Computed values

Formula & Space group & Method & Theoretical smallest direct gap [eV] & Theoretical band-gap energy (incl. SOC) [eV] \\
\hline
CaNb$_{10}$O$_{18}$ & Pc, No. 7 & HSE06 & 1.06 & 0.90 \\